RuNiCu [P3m1, trigonal] / PBEsol / formation enthalpy 0.17 eV atom⁻¹
NbIrP [P-62m, hexagonal] / r2SCAN / computed energy band gap 0.00 eV
LaScB2O6 [R-3, rhombohedral], Sr_La defect, site fraction 1/4 / MACE-MPA-0 (machine-learned potential) / substitutional energy 2.25 eV
LaInSe3 [Pnma, orthorhombic] / PBEsol / bulk elastic modulus 57 GPa
SrZnSn [P63/mmc, hexagonal], Al_Zn defect, site fraction 1/8 / HSE06 / electronic DOS in a window of about ±0.4 eV centered on the Fermi energy 0.280 states/eV per atom
Cd5Sn3 [P4/mmm, tetragonal] / optB88-vdW / formation enthalpy 0.07 eV atom⁻¹
delafossite CuGaO2 / HSE06 / a 2.980 Å / unit-cell parameter c 17.14 Å / D_calc 6.247 g/cm^3 / mean nearest-neighbor separation 1.888 Å / mean interatomic distance between gallium and its 6 nearest neighbouring atoms 1.991 Å [observed: a = 2.977, c = 17.171 Å (delafossite), density = 6.034 g/cm³ (X-ray)]
In3GaAl2As2Sb4 [P1] / HSE06 / strong-absorption onset (α = 10 μm⁻¹) 2.000 eV / 589 nm reflectivity 39.22 % / n at 589 nm 4.246 / extinction coefficient k at 589 nm 0.650 / n at 193 nm 1.058 / extinction coefficient k at 193 nm 2.505
Zr2SnPtSe8 [P3m1], P substituting for Se (site 3 of 8), 1 in 32 / r2SCAN+D3(BJ) / substitutional energy 1.98 eV
CaAl2SiGeO8 [P3, trigonal] / LDA / mean electronic dielectric constant ε_∞ 2.768 / n_∞ (orientational average) 1.664 / Δn (n_e − n_o) 0.001 [observed: CaAl2SiGeO8 (phase not stated): refractive index = 1.608 (at 589 nm, least principal value)]
Ta2W2O11 [R-3m, rhombohedral], V_O^{0} defect, O-rich chemical potential, lattice site 6c, frac. coords. [0, 0, 0.32] / r2SCAN+rVV10 / E_f (unrelaxed) 5.57 eV / change in total magnetic moment 0.0 Bohr magnetons
amorphous Si66Al26Ba8 oxynitride with 34% N / r2SCAN+rVV10 (remark: a learned potential made the glass) / material density 3.00 g/cm^3
SbP5O14 [Pnma] / r2SCAN / principal EFG component V_zz at the Sb site 5.10 ×10²¹ V/m² / Sb quadrupolar asymmetry parameter η_Q 0.29 / size of the Sb NMR quadrupolar coupling C_Q 67.0 MHz / highest ν_NQR(Sb) 19.8 MHz
SrCaZn2O4 [P21/c, monoclinic], temperature: 300 / Boltzmann equation in r2SCAN / r²SCAN-calculated mean κ_ph at 300 K 2.69 W/mK / minimum over directions of the lattice thermal conductivity κ_l at 300 K from r2SCAN Boltzmann transport 2.25 W/mK / κ_ph anisotropy ratio (max/min, 300 K, r2SCAN-BTE) 1.46 / mean fractional phonon linewidth ⟨Γ/ω⟩ at T = 300 K from r²SCAN 3.6 % / proportion of κ_L due to wave-like phonon tunnelling at 300 K (Boltzmann equation, r2SCAN) 22.49 %
Tl2AgU2S6 [C2/m, monoclinic] / r2SCAN+rVV10 / distance to the convex hull 30 meV atom⁻¹ / cohesive energy 4.62 eV atom⁻¹ / D_calc 6.54 g/cm^3
MgGa [C2/m, monoclinic] / r2SCAN / unscreened Drude plasma frequency ħω_p 7.69 eV / smallest eigenvalue of the unscreened plasma frequency tensor 6.89 eV / lowest bulk plasmon energy 13.07 eV / quasi-static Q_LSPR (−ε_1/ε_2) at 633 nm 1.3 / solar absorptivity of the opaque material 17 % / T_lum (film thickness 10 nm) 15 %